crystal & space group & theory & DOS at the Fermi level [per eV per atom] \\
\hline
Nb1 Ni1 Pd2 & Pmmn & r2SCAN & 0.55 \\
Ga2 Rh4 Y1 & Pnma & r2SCAN & 0.48 \\
B2 Mn5 P1 & I4/mcm & r2SCAN & 0.56 \\
Gd1 Ir1 Ru1 Si2 & I-4m2 & r2SCAN & 0.31 \\
Ge5 La2 Ni3 & Ibam & r2SCAN & 0.35 \\
Zr3Pt2Ga4 & C2/m & r2SCAN & 0.36 \\
Bi1 Ca3 Pt8 & R3m & r2SCAN & 0.53 \\
RuRh2Pd & R-3m & r2SCAN & 0.94 \\